Task: estimate the r²SCAN result for BaSrTi<sub>2</sub>N<sub>4</sub> in #99.
Answer: VB1–VB2 splitting 0.00 eV

Task: estimate the r²SCAN+rVV10 result for C<sub>13</sub>H<sub>20</sub>N<sub>2</sub>O in #2.
Answer: VB1–VB2 splitting 0.04 eV

Task: estimate the r²SCAN+rVV10 result for C<sub>8</sub>H<sub>16</sub>N<sub>2</sub>NiS<sub>2</sub> in #15.
Answer: VB1–VB2 splitting 0.00 eV

Q: What does r²SCAN give for LaPd<sub>2</sub>H<sub>3</sub> in #9?
A: The VB1–VB2 splitting is 0.19 eV.

Q: What does r²SCAN give for AgHgInF<sub>6</sub> in #102?
A: The VB1–VB2 splitting is 0.00 eV.

Q: What does r²SCAN give for Bi3ScO6 in R-3?
A: The VB1–VB2 splitting is 0.16 eV.

Task: estimate the r²SCAN result for Ba2LaTaO6 in Fm-3m.
Answer: VB1–VB2 splitting 0.00 eV

Q: What does r²SCAN+rVV10 give for C<sub>14</sub>H<sub>12</sub>BNO<sub>8</sub> in #2?
A: The VB1–VB2 splitting is 0.02 eV.

Task: estimate the r²SCAN result for LiCaYS3 in C2/m.
Answer: VB1–VB2 splitting 0.10 eV

Q: What does r²SCAN give for LiP2 in P21/c?
A: The VB1–VB2 splitting is 0.29 eV.

Q: What does r²SCAN+rVV10 give for ordered ZnTe<sub>0.5</sub>Se<sub>0.5</sub> in #160?
A: The VB1–VB2 splitting is 0.00 eV.

Task: estimate the r²SCAN+rVV10 result for C<sub>13</sub>H<sub>14</sub>F<sub>3</sub>NO<sub>3</sub> in #4.
Answer: VB1–VB2 splitting 0.03 eV

Task: estimate the r²SCAN result for TiFe<sub>3</sub>Si<sub>2</sub> in #164.
Answer: VB1–VB2 splitting 0.15 eV

Q: What does r²SCAN give for Ca<sub>3</sub>Sc<sub>2</sub>Ge<sub>3</sub>O<sub>12</sub> garnet?
A: The VB1–VB2 splitting is 0.00 eV.

Task: estimate the r²SCAN+rVV10 result for (H<sub>3</sub>O)I·2H<sub>2</sub>O in #9.
Answer: VB1–VB2 splitting 0.00 eV

Q: What does r²SCAN give for CsNa<sub>3</sub>Li<sub>12</sub>Ge<sub>4</sub>O<sub>16</sub> in #87?
A: The VB1–VB2 splitting is 0.04 eV.